Compound  Space group  Functional  Result
IrO2  P42/mnm  DFT (PBE)  unit cell volume 65.00 Å³; number of formula units Z 2; volume per atom 10.83 Å³
Ba2Cd3Bi4  Cmce  r²SCAN+rVV10  cell volume V (Z = 4) 1133 Å³
KInTe  Cmcm  MS0  unit cell volume (12 atoms) 446.1 Å³
trigonal Hg2STe  P3m1, trigonal  AM05  conventional cell volume 247.7 Å³; number of formula units Z 2; volume per atom 30.96 Å³
monoclinic Ag2SeS  Cm, monoclinic  r²SCAN-L  conventional cell volume 168.1 Å³; number of formula units Z 2; volume per atom 21.01 Å³
orthorhombic Ga3N2P  Cmc2_1, orthorhombic  r2SCAN meta-GGA  unit cell volume 332.4 Å³; number of atoms in the cell 24
Ti2W2Co2CuPt  Fmmm  rev-vdW-DF2  unit cell volume 436.9 Å³; number of formula units Z 4
rhombohedral NiCu  R-3m, rhombohedral  r2SCAN meta-GGA  unit cell volume (hexagonal axes) 131.3 Å³; number of formula units Z 6; volume per atom 10.95 Å³
orthorhombic TmPdSn  Pnma, orthorhombic  r2SCAN meta-GGA  unit cell volume 255.8 Å³; number of atoms in the cell 12
Ga2PAs  Pmn21  MACE-MPA-0 (machine-learned potential)  unit cell volume 177.4 Å³; number of atoms in the cell 8
monoclinic Ba2W2N5  C2/m, monoclinic  r2SCAN meta-GGA  cell volume V 303.3 Å³; number of formula units Z 2
monoclinic Ti10O13  C2/m, monoclinic  r2SCAN meta-GGA  unit cell volume 458.2 Å³; number of atoms in the cell 46; volume per atom 9.960 Å³
beta-oxovanadium(V) phosphate  -  r2SCAN meta-GGA  volume of the unit cell 333.2 Å³; number of formula units Z 4
fcc copper  -  DFT (PBEsol)  unit-cell volume 45.38 Å³; number of atoms in the cell 4
hexagonal Ba3GaN3  P6_3/m, hexagonal  r2SCAN meta-GGA  unit cell volume 320.3 Å³; number of formula units Z 2
EuAgTeF  P4/nmm  r2SCAN meta-GGA  conventional cell volume 178.1 Å³; number of atoms in the cell 8